compound & space group & method & average volume per atom [Å^3/atom] \\
\hline
AuHf$_{12}$Sn$_{3}$O$_{32}$ & P1, #1 & r2SCAN & 12.2 \\
B$_{5}$Al$_{2}$Sb$_{7}$ & I-4m2, #119 & PBEsol & 20.8 \\